First-principles data

C2O2N2Br2 [P21/c] by r²SCAN+rVV10 -> volume 18.2 Å3/atom
Sn3SSe2 [C2/c] by PBEsol -> bulk modulus K 57 GPa